Simulation summary

CeLaCd3Pb3 in P-4m2 was studied in SevenNet-0 (machine-learned potential), where its unit cell volume (8 atoms) equals 225.0 Å³. Ag₂MgCa₃ in P4/mmm, tetragonal was studied in r²SCAN, where its cell volume V equals 162.7 Å³ and its number of atoms in the cell equals 6. GaAuAgMgCa in C222₁, orthorhombic was studied in GGA-PBEsol, where its unit-cell volume (Z = 4) equals 418.8 Å³. HgLiB₂C₂ in P-3m1, trigonal was studied in GGA-PBE, where its unit cell volume equals 64.98 Å³ and its number of formula units Z equals 1. alpha-uranium trioxide in P-3m1, trigonal was studied in r2SCAN+U, where its unit cell volume equals 51.32 Å³ and its number of atoms in the cell equals 4. C12H16Br4CuN2 in P-1 was studied in r2SCAN+rVV10, where its volume of the conventional unit cell (Z = 2) equals 854.0 Å³. Within r2SCAN+rVV10, monoclinic aluminum molybdate is found to have a unit-cell volume of 1968 Å³, a number of atoms in the cell of 136 and a volume per atom of 14.47 Å³. K4Ba(CN2)2S in I4/mmm was studied in r²SCAN, where its volume of the unit cell equals 468.7 Å³ and its number of formula units Z equals 2.